Simulation summary

r2SCAN+rVV10 run on CdC2H3PO3·H2O (Pmn2_1) finished: switching energy barrier ΔE (upper limit) = 483 meV/atom, E_nonpolar − E_polar = 483 meV/atom
r²SCAN run on Ca4Hf4O11 (Pm) finished: switching energy barrier ΔE (upper limit) = 50.5 meV/atom, upper bound to the double-well depth of the polar distortion = 50.5 meV/atom, upper bound on the ideal switching field = 216 MV/cm, E_nonpolar − E_polar = 50.5 meV/atom
r²SCAN run on CuCrS2 (R3m) finished: switching energy barrier ΔE (upper limit) = 160 meV/atom, upper bound to the double-well depth of the polar distortion = 35.4 meV/atom, E_nonpolar − E_polar = 35.4 meV/atom
r2SCAN+rVV10 run on Co1 K6 Se4 (P6_3mc) finished: switching energy barrier ΔE (upper limit) = 70.5 meV/atom, upper bound to the double-well depth of the polar distortion = 70.5 meV/atom, E_nonpolar − E_polar = 70.5 meV/atom
r²SCAN run on C2AS (P2_1) finished: switching energy barrier ΔE (upper limit) = 139 meV/atom, upper bound to the double-well depth of the polar distortion = 98.8 meV/atom, upper bound on the ideal switching field = 639 MV/cm, E_nonpolar − E_polar = 98.8 meV/atom